Calculated properties

According to r2SCAN+rVV10, SmPSe4 (P-1) has a unit cell volume of 330.7 Å³, a number of formula units Z of 2 and a volume per atom of 27.56 Å³. According to r²SCAN, Cu₂CdSiO₄ (No. 7) has a unit cell volume (Z = 2) of 188.5 Å³. At the PET-OMAD-S (machine-learned potential) level, rock-salt ZrC (Fm-3m) shows a unit cell volume (Z = 4) of 101.7 Å³. According to r2SCAN+rVV10, MgZnO2 (P-4m2) has a unit cell volume of 46.85 Å³, a number of formula units Z of 1 and a volume per atom of 11.71 Å³. At the PBEsol level, TaWNb (No. 38) shows a unit cell volume (Z = 4) of 201.8 Å³. According to r2SCAN+rVV10, scandium(III) telluride (Sc₂Te₃) (No. 166) has a unit cell volume (hexagonal axes, Z = 3) of 449.4 Å³. At the CHGNet 0.3.0 (machine-learned potential) level, NbWTi₂O₈ (No. 8) shows a unit cell volume of 323.9 Å³ and a number of atoms in the cell of 24. At the MACE-MPA-0 (machine-learned potential) level, MgYAlGe₂ (No. 156) shows a unit cell volume of 110.7 Å³ and a number of atoms in the cell of 5.